Ru7Al2 (P-3m1)
functional: PBEsol+DMFT
largest lasting magnetic moment of any d shell in the paramagnetic regime: 0.897 μ_B
largest instantaneous d-electron local moment: 1.759 μ_B
quasiparticle mass renormalisation: 1.680

Mg3ZrRh4 (P4/mmm)
functional: PBEsol+DMFT
largest lasting magnetic moment of any d shell in the paramagnetic regime: 0.044 μ_B
largest instantaneous d-electron local moment: 1.064 μ_B
quasiparticle mass renormalisation: 1.087

CaTiRhP2 (I-4m2), fixed CaMnRhP2 cell
functional: PBEsol+DMFT
largest lasting magnetic moment of any d shell in the paramagnetic regime: 0.304 μ_B
largest instantaneous d-electron local moment: 1.657 μ_B
quasiparticle mass renormalisation: 1.182

CaAgRhH6 (F-43m), -1.5% uniaxial strain along [001]
functional: PBEsol+DMFT
largest lasting magnetic moment of any d shell in the paramagnetic regime: 0.000 μ_B
largest instantaneous d-electron local moment: 1.063 μ_B

Ba2IrRhSb2F2 (P-4m2)
functional: PBEsol+DMFT
largest lasting magnetic moment of any d shell in the paramagnetic regime: 0.085 μ_B
largest instantaneous d-electron local moment: 1.024 μ_B
quasiparticle mass renormalisation: 1.039

CaCo2P2, (100) film, about 8 Å thick (on the ordered crystal's own axes), with Ba for the outermost Ca
functional: PBEsol+DMFT
largest lasting magnetic moment of any d shell in the paramagnetic regime: 0.260 μ_B
largest instantaneous d-electron local moment: 1.407 μ_B
quasiparticle mass renormalisation: 1.346

PdNi2 (P-3m1), +0.75% biaxial strain in the (0001) plane
functional: PBEsol+DMFT
largest lasting magnetic moment of any d shell in the paramagnetic regime: 0.508 μ_B
largest instantaneous d-electron local moment: 1.053 μ_B
quasiparticle mass renormalisation: 2.867

LaCo2BGe (I4mm)
functional: PBEsol+DMFT
largest lasting magnetic moment of any d shell in the paramagnetic regime: 0.090 μ_B
largest instantaneous d-electron local moment: 1.417 μ_B
quasiparticle mass renormalisation: 1.195

Sc4Mn4SiGe3 (Pm)
functional: PBEsol+DMFT
remark: not the ground state
largest lasting magnetic moment of any d shell in the paramagnetic regime: 3.179 μ_B
largest instantaneous d-electron local moment: 3.420 μ_B

Pt2NiCu3 (C2/m)
functional: PBEsol+DMFT
largest lasting magnetic moment of any d shell in the paramagnetic regime: 0.236 μ_B
largest instantaneous d-electron local moment: 1.022 μ_B
quasiparticle mass renormalisation: 1.390

HfTiO (P3m1)
functional: PBEsol+DMFT
largest lasting magnetic moment of any d shell in the paramagnetic regime: 0.091 μ_B
largest instantaneous d-electron local moment: 1.535 μ_B
quasiparticle mass renormalisation: 1.137

Lu3MnFeSb3O14 (R-3m)
functional: PBEsol+DMFT
remark: not the ground state
largest lasting magnetic moment of any d shell in the paramagnetic regime: 4.827 μ_B
largest instantaneous d-electron local moment: 4.845 μ_B

RhCo3Ag2 (Amm2)
functional: PBEsol+DMFT
largest lasting magnetic moment of any d shell in the paramagnetic regime: 1.623 μ_B
largest instantaneous d-electron local moment: 1.869 μ_B

HfRu2Cu (P4/mmm)
functional: PBEsol+DMFT
largest lasting magnetic moment of any d shell in the paramagnetic regime: 0.238 μ_B
largest instantaneous d-electron local moment: 1.523 μ_B
quasiparticle mass renormalisation: 1.242

TcPt3O6 (Cmmm), (010)-plane biaxial strain: +3%
functional: PBEsol+DMFT
largest lasting magnetic moment of any d shell in the paramagnetic regime: 0.021 μ_B
largest instantaneous d-electron local moment: 1.121 μ_B
quasiparticle mass renormalisation: 1.016

HfZr5FeAs2 (Amm2)
functional: PBEsol+DMFT
largest lasting magnetic moment of any d shell in the paramagnetic regime: 0.306 μ_B
largest instantaneous d-electron local moment: 1.781 μ_B
quasiparticle mass renormalisation: 1.083

CoPd2In2 (P3m1)
functional: PBEsol+DMFT
largest lasting magnetic moment of any d shell in the paramagnetic regime: 0.996 μ_B
largest instantaneous d-electron local moment: 1.622 μ_B
quasiparticle mass renormalisation: 2.394

(10-10)-oriented MgFe2 surface (P6_3/mmc), 4.1 Å slab
functional: PBEsol+DMFT
largest lasting magnetic moment of any d shell in the paramagnetic regime: 2.458 μ_B
largest instantaneous d-electron local moment: 2.659 μ_B

Sr2Ag2CuO2Se2 (I4/mmm)
functional: PBEsol+DMFT
largest lasting magnetic moment of any d shell in the paramagnetic regime: 0.268 μ_B
largest instantaneous d-electron local moment: 0.764 μ_B
quasiparticle mass renormalisation: 1.379

Fe2Co2Si (R-3m), on the lattice of Fe2Co2Al
functional: PBEsol+DMFT
largest lasting magnetic moment of any d shell in the paramagnetic regime: 2.076 μ_B
largest instantaneous d-electron local moment: 2.454 μ_B

Ag2AuTlTiSe4 (P-42m)
functional: PBEsol+DMFT
largest lasting magnetic moment of any d shell in the paramagnetic regime: 0.032 μ_B
largest instantaneous d-electron local moment: 1.521 μ_B

half-Heusler ZrNiGe
functional: PBEsol+DMFT
largest lasting magnetic moment of any d shell in the paramagnetic regime: 0.024 μ_B
largest instantaneous d-electron local moment: 1.015 μ_B

Co2Ir3Al4 (Pmmm), fixed Co2Cu3Al4 cell
functional: PBEsol+DMFT
largest lasting magnetic moment of any d shell in the paramagnetic regime: 1.457 μ_B
largest instantaneous d-electron local moment: 1.827 μ_B
quasiparticle mass renormalisation: 4.407

TiNbIn2 (P4/mmm)
functional: PBEsol+DMFT
largest lasting magnetic moment of any d shell in the paramagnetic regime: 0.181 μ_B
largest instantaneous d-electron local moment: 1.731 μ_B
quasiparticle mass renormalisation: 1.204

TiTaWMo (Pm)
functional: PBEsol+DMFT
largest lasting magnetic moment of any d shell in the paramagnetic regime: 0.174 μ_B
largest instantaneous d-electron local moment: 1.739 μ_B
quasiparticle mass renormalisation: 1.094

SbFeO2F2 (C2/c)
functional: PBEsol+DMFT
largest lasting magnetic moment of any d shell in the paramagnetic regime: 4.787 μ_B
largest instantaneous d-electron local moment: 4.807 μ_B

Mo2Zn (P-3m1)
functional: PBEsol+DMFT
largest lasting magnetic moment of any d shell in the paramagnetic regime: 0.008 μ_B
largest instantaneous d-electron local moment: 1.743 μ_B
quasiparticle mass renormalisation: 1.101

MnTe2 (Cmce), (001)-plane biaxial strain: -0.8%
functional: PBEsol+DMFT
largest lasting magnetic moment of any d shell in the paramagnetic regime: 2.998 μ_B
largest instantaneous d-electron local moment: 3.252 μ_B

TaMoSi2C4 (P3m1), P3m1 site ordering, fraction of unlike pairs = 20%
functional: PBEsol+DMFT
largest lasting magnetic moment of any d shell in the paramagnetic regime: 0.231 μ_B
largest instantaneous d-electron local moment: 1.751 μ_B
quasiparticle mass renormalisation: 1.117

Nb2C (P-3m1), (10-10)-plane biaxial strain: +0.75%
functional: PBEsol+DMFT
largest lasting magnetic moment of any d shell in the paramagnetic regime: 0.000 μ_B
largest instantaneous d-electron local moment: 1.683 μ_B
quasiparticle mass renormalisation: 1.081

tetragonal SrRuO3 (I4/mcm)
functional: PBEsol+DMFT
largest lasting magnetic moment of any d shell in the paramagnetic regime: 1.195 μ_B
largest instantaneous d-electron local moment: 1.843 μ_B

PdAgCuO4 (Imma)
functional: PBEsol+DMFT
largest lasting magnetic moment of any d shell in the paramagnetic regime: 0.448 μ_B
largest instantaneous d-electron local moment: 1.137 μ_B
quasiparticle mass renormalisation: 1.923